First-principles data

r2SCAN meta-GGA gives Ti2MnPdPt2Al2 in P-4m2 a Ti 3d orbital occupancy per atom of 2.8, a centre of gravity of the occupied Ti 3d states with respect to the Fermi energy of -2.52 eV, a Mn 3d orbital occupancy per atom of 5.8, a centre of gravity of the occupied Mn 3d states with respect to the Fermi energy of -2.32 eV, a Pd 4d orbital occupancy per atom of 9.3 and a centre of gravity of the occupied Pd 4d states with respect to the Fermi energy of -3.86 eV.